Within PET-OMat-S+D3(BJ) (machine-learned potential), GaPSe4 [P-42c] (remark: doubtful: it relaxed to a cell whose proportions differ from the given one's by over 8%) is found to have a volume of 27 Å³/atom.